[optB88-vdW] HfZrMoSe6 in #146 (remark: another spin order may be lower): total magnetic moment = 1.90 μB per formula unit
[r²SCAN+U] Eu2Co(SO4)2(TeO3)2 in #2: net moment per formula unit = 15.00 μB